Simulation summary

With r²SCAN, we obtain for ordered In₀.₅Al₀.₅Bi (I-42d, #122) a lattice parameter a of 6.580 angstrom and a cell length c of 13.02 angstrom.

Calculations on a Hf substitutional on Ba in ordered Ba₀.₅Ca₀.₅Au (P4/mmm, #123) (1-in-8 replacement) with r²SCAN yield a lattice parameter a of 3.782 angstrom, a cell length c of 7.453 angstrom, an average distance from the dopant site to its 14 nearest neighbors of 3.303 angstrom and a relative variation of the volume per atom of -2.687 %.

With r²SCAN, we obtain for ZrSe (P4/nmm) a lattice parameter a of 3.653 angstrom, a cell length c of 6.260 angstrom, a D_calc of 6.768 g cm⁻³, an average nearest-neighbor distance of 2.743 angstrom and a mean Se–neighbor distance (6 nearest neighbors) of 2.872 angstrom.

With PBEsol, we obtain for the Zn-Ni-Cu-Ag compound Zn₂Ni₁₂CuAg (Cmmm, #65) ((001) biaxial strain, ε = -0.75%) a lattice parameter a of 6.943 angstrom, a lattice constant b of 10.03 angstrom, a cell length c of 5.060 angstrom, a D_calc of 9.488 g cm⁻³, an average nearest-neighbor distance of 2.428 angstrom and a shortest Ni–neighbor distance in the first coordination shell of 2.395 angstrom.